Calculated properties

When Pb2Cu2Br7 (lead copper bromide) in C2/m is calculated with r²SCAN+rVV10, the E(VB) − E(VB−1) in the spin channel of the valence-band maximum is 0.00 eV.
We ran r2SCAN meta-GGA on FeGeOTe in P212121 and found that its E(VB) − E(VB−1) in the spin channel of the valence-band maximum is 0.00 eV.
When CrSn3Br2Cl6 in C2/m is calculated with r²SCAN+U+rVV10, the E(VB) − E(VB−1) in the spin channel of the valence-band maximum is 0.66 eV.
When USe2Br2 in C2/m is calculated with r²SCAN+rVV10, the E(VB) − E(VB−1) in the spin channel of the valence-band maximum is 0.00 eV.
When LaCuNb2O7Br in P4/mmm is calculated with r2SCAN meta-GGA, the E(VB) − E(VB−1) in the spin channel of the valence-band maximum is 0.87 eV.
When KCrW2O8 (potassium chromium tungsten oxide) in P-3m1 is calculated with r²SCAN+U, the E(VB) − E(VB−1) in the spin channel of the valence-band maximum is 0.05 eV.
When Tl3Co2F7 in C2 is calculated with r²SCAN+U+rVV10, the E(VB) − E(VB−1) in the spin channel of the valence-band maximum is 0.00 eV.
We ran r2SCAN meta-GGA on Ca2MgRhO6 (calcium magnesium rhodium oxide) in C2/m and found that its E(VB) − E(VB−1) in the spin channel of the valence-band maximum is 0.14 eV.